O4SbSc (Pbcn) was studied in r2SCAN+rVV10, where its unit cell volume equals 284.6 Å³ and its number of formula units Z equals 4. Within MACE-MPA-0 (machine-learned potential), RuZn2 (P4/mmm) is found to have a unit cell volume (3 atoms) of 51.45 Å³ and a volume per atom of 17.15 Å³. SiSn (Iba2) was studied in DFT-LDA, where its unit cell volume equals 374.0 Å³, its number of formula units Z equals 8 and its volume per atom equals 23.37 Å³. Within r2SCAN+U, PtAu2CrO6 (P2/m) is found to have a unit cell volume (Z = 1) of 120.4 Å³. Within MACE-MPA-0 (machine-learned potential), As2AuBa2Cu (C2/m) is found to have a unit cell volume of 647.7 Å³ and a number of atoms in the cell of 24. Within PET-MAD-S 1.6 (machine-learned potential), PdPtSn8 (C222) is found to have a unit cell volume of 482.2 Å³, a number of atoms in the cell of 20 and a volume per atom of 24.11 Å³. F16Mn5 (P-1) was studied in r2SCAN+U, where its unit cell volume equals 274.1 Å³ and its number of atoms in the cell equals 21. NiTi2W (Fm-3m) was studied in DFT (PBEsol), where its unit cell volume (Z = 4) equals 227.3 Å³.